DFT results

We ran PET-OMAD-S+D3(BJ) (machine-learned potential) on TaSe2H (R3m) and found that its cell volume (hexagonal axes, Z = 3) is 186.5 Å³.
When RbTiO(AsO4) (Pna21) is calculated with r2SCAN0, the unit-cell volume (Z = 8) is 938.2 Å³.
When KBiNb2O6 (Fm-3m) is calculated with GGA-PBE, the volume of the unit cell (40 atoms) is 533.3 Å³.
We ran r2SCAN+SOC on SrCuPtGa2 (I-4m2) and found that its volume of the unit cell (Z = 2) is 195.4 Å³.
When LaYAl2O6 (R32) is calculated with GGA-PBEsol, the unit cell volume (hexagonal axes) is 313.8 Å³, the number of atoms in the cell is 30 and the volume per atom is 10.46 Å³.
When Zn5S3SeTe (C222) is calculated with PET-OMAD-S (machine-learned potential), the unit-cell volume is 857.2 Å³ and the number of atoms in the cell is 40.
We ran MS2 on NbMo (Pm-3m) and found that its unit cell volume (2 atoms) is 32.97 Å³.
When CaVO2H (P4/mmm) is calculated with SOGGA (remark: not the ground state; doubtful), the volume of the conventional unit cell is 49.82 Å³ and the number of atoms in the cell is 5.
We ran BEEF-vdW on Sb2N2TeSe (P-1) (remark: doubtful: it relaxed to a cell whose proportions differ from the given one's by over 8%) and found that its volume of the unit cell is 452.8 Å³ and its number of atoms in the cell is 12.
We ran r2SCAN+rVV10 on Zn2BiSbO6 (R-3) and found that its conventional cell volume (hexagonal axes, 30 atoms) is 389.9 Å³.
We ran r2SCANh on BPS4 (P-43n) and found that its cell volume V is 837.4 Å³, its number of formula units Z is 6 and its volume per atom is 23.26 Å³.
We ran MACE-MPA-0+D3(BJ) (machine-learned potential) on CaPb3Ga4O10 (P1) and found that its unit cell volume (Z = 1) is 244.4 Å³.
We ran HSEsol on InSbTe3 (R3m) and found that its volume of the conventional unit cell (hexagonal axes, 15 atoms) is 513.1 Å³ and its volume per atom is 34.21 Å³.
We ran r²SCAN on VCrMnGa (F-43m) and found that its unit cell volume (16 atoms) is 208.0 Å³.
We ran PET-OMat-S (machine-learned potential) on AlBN2 (Cm) and found that its unit cell volume is 141.4 Å³ and its number of formula units Z is 4.
We ran r2SCANh on LaYI3Cl3 (P-6) and found that its unit cell volume (8 atoms) is 248.0 Å³.